- Cd4SeS3 [I-42m]: HSE06 hybrid DFT volume of the conventional unit cell (16 atoms) 421.3 Å³
- MgCdZn₂O₄ [Amm2, #38]: GGA-PBEsol volume of the conventional unit cell (16 atoms) 214.1 Å³
- CoNi₃Pd₂ [P2/m, #10]: EAM (force field) cell volume V 74.84 Å³, number of formula units Z 1, volume per atom 12.47 Å³
- YCuSnS3 [Cmcm]: r2SCAN meta-GGA cell volume 509.3 Å³, number of formula units Z 4, volume per atom 21.22 Å³
- Zn₂ScAs₂ [P-3m1, #164]: r2SCAN meta-GGA unit cell volume (Z = 1) 94.60 Å³
- Sc8Se6TeS5 [P2/m]: MACE-MPA-0+D3(BJ) (machine-learned potential) cell volume V (20 atoms) 450.0 Å³
- Pt₃Zn₃In₂ [Pmm2, #25]: GGA-PBEsol unit-cell volume 128.5 Å³, number of atoms in the cell 8
- Cr₃Nb(PO₄)₆ [R3, #146]: r2SCAN+U volume of the conventional unit cell (hexagonal axes, 102 atoms) 1302 Å³
- GdCu₂O₄ [C2/c, #15]: r2SCAN+U cell volume (28 atoms) 312.2 Å³
- half-Heusler ZrIrAs: MS0 volume of the conventional unit cell (Z = 4) 226.1 Å³
- Mn₄Co₈Pb₃Si [R-3m, #166]: GGA-PBEsol unit cell volume (hexagonal axes, 48 atoms) 617.0 Å³, volume per atom 12.86 Å³
- Bi₈Al₁₆PoSe₃₁ [P1, #1]: HSEsol unit cell volume 1510 Å³, number of atoms in the cell 56, volume per atom 26.97 Å³
- TaPdS₂ [R-3m, #166]: SOGGA unit cell volume (hexagonal axes, Z = 3) 202.5 Å³
- GaAlBN₃ [P3m1, #156]: PET-OMat-S (machine-learned potential) unit cell volume (6 atoms) 56.81 Å³
- Mg₃LaY₂Ir₃ [Amm2, #38]: GGA-PBEsol cell volume V (Z = 2) 370.5 Å³, volume per atom 20.58 Å³
- MnCo₂Pt₃ [Cmmm, #65]: r2SCAN meta-GGA conventional cell volume (Z = 2) 166.4 Å³
- Ca₂AgCuAs₂ [P-6m2, #187]: r2SCAN0 volume of the conventional unit cell 127.1 Å³, number of formula units Z 1, volume per atom 21.19 Å³
- TiMoSi [P-62m, #189]: GGA-PBEsol volume of the unit cell (Z = 3) 132.6 Å³
- ZnCu₃O₄ [Pm-3m, #221]: vdW-DF-C09 unit cell volume (8 atoms) 74.40 Å³
- Sb₂Te₂O₇ [C2/m, #12]: MACE-MPA-0 (machine-learned potential) cell volume 376.8 Å³, number of atoms in the cell 22
- YGeTeO6 [P312]: r2SCAN meta-GGA conventional cell volume (9 atoms) 112.9 Å³, volume per atom 12.54 Å³
- TiSnO₄ [I4₁md, #109]: rigid-ion Morse (force field) volume of the conventional unit cell 269.4 Å³, number of atoms in the cell 24, volume per atom 11.23 Å³
- FeAl(PO₄)₂ [C2, #5]: r2SCAN+U volume of the unit cell 361.9 Å³, number of formula units Z 2
- FeCo4 [I4/m]: PET-OMat-S (machine-learned potential) cell volume V 112.0 Å³, number of atoms in the cell 10